First-principles data

We ran MACE-MPA-0 (machine-learned potential) on ordered Si0.5Ge0.5 (space group R-3m) and found that its unit cell volume (hexagonal axes, 12 atoms) is 260.3 Å³.